First-principles data

## Na2PbI4 (space group Cmmm), I vacancy, site 4g at 0.24 0 0
HSE06 hybrid DFT results
remark: further charges may be stable
(+/0) CTL above the VBM: 2.30 eV
(+/0) CTL below the CBM: 1.27 eV
(0/-) CTL above the VBM: 2.53 eV
(0/-) CTL below the CBM: 1.04 eV

## γ-Si3N4, H at an interstitial site
HSE06 hybrid DFT results
(+/-) CTL above the VBM: 2.95 eV
(+/-) CTL below the CBM: 1.80 eV

## chalcopyrite CuBSe2 (space group I-42d), Cu vacancy
HSE06 hybrid DFT results
(0/-) CTL above the VBM: 0.07 eV
(0/-) CTL below the CBM: 2.33 eV

## Ca3Zn3Te2O12 garnet, Zn vacancy
r2SCAN with HSE06 band edges results
(4+/2+) CTL above the VBM: 0.42 eV
(4+/2+) CTL below the CBM: 3.81 eV
(2+/+) CTL above the VBM: 1.24 eV
(2+/+) CTL below the CBM: 2.99 eV
(-/2-) CTL above the VBM: 2.00 eV
(-/2-) CTL below the CBM: 2.23 eV

## polar orthorhombic ZrO2, substitutional Ni on the Zr site
HSE06 hybrid DFT results
(3-/4-) CTL above the VBM: 5.43 eV
(3-/4-) CTL below the CBM: 0.08 eV

## BaGa2Si2O8 (space group C2/c), substitutional N on the O site, site 8f at 0.14 0.12 0.73
DD-RSH-CAM results
(+/0) CTL above the VBM: 3.37 eV
(+/0) CTL below the CBM: 5.23 eV
(0/-) CTL above the VBM: 5.33 eV
(0/-) CTL below the CBM: 3.27 eV

## Ag2Al2SeS3 (space group C2), substitutional Mg on the Al site
r2SCAN with HSE06 band edges results
(0/-) CTL above the VBM: 0.27 eV
(0/-) CTL below the CBM: 2.65 eV

## alpha-NaFeO2-type KBiS2, S vacancy
HSE06 hybrid DFT results
remark: further charges may be stable
(2+/0) CTL above the VBM: 1.55 eV
(2+/0) CTL below the CBM: 0.59 eV

## AgAuF4 (space group I4/mcm), substitutional O on the F site
HSE06 hybrid DFT results
(0/-) CTL above the VBM: 2.06 eV
(0/-) CTL below the CBM: 0.60 eV

## c-Si, substitutional Ge dopant paired with a substitutional S dopant
HSE06 hybrid DFT results
(2+/+) CTL above the VBM: 0.52 eV
(2+/+) CTL below the CBM: 0.63 eV
(+/0) CTL above the VBM: 0.96 eV
(+/0) CTL below the CBM: 0.19 eV

## Pb2ZrTiO6 (space group R3m), substitutional W on the Pb site, site 3a at 0 0 0.5
DD-RSH-CAM results
(4+/3+) CTL above the VBM: 2.42 eV
(4+/3+) CTL below the CBM: 1.94 eV

## AgGeSiP3 (space group Cm), substitutional Sb on the Ge site
r2SCAN with HSE06 band edges results
(0/-) CTL above the VBM: 0.04 eV
(0/-) CTL below the CBM: 0.27 eV